DFT results

With RPBE, we obtain for the (100) surface of TbNiGe [Pnma] (slab: large) an adsorption energy of CO by RPBE of -1.20 eV.
Calculations on a (001) slab of CsTi2As2O [P4/mmm, tetragonal] (slab: large) with RPBE yield an adsorption energy of CO by RPBE of -0.12 eV.